Simulation summary

Rb4KZn3F12 [Im-3m, cubic] by DFT-r2SCAN -> magnetization M 0.1 μB per atom
La3ZnGe [P-1, triclinic] by DFT-r2SCAN -> magnetization M 0.2 μB per atom